First-principles data

dielectric-dependent PBE0 run on a-Hf0.8Zn0.2O1.8/GaN stack (remark: a learned potential made the glass) finished: theoretical energy gap of the insulator = 5.880 eV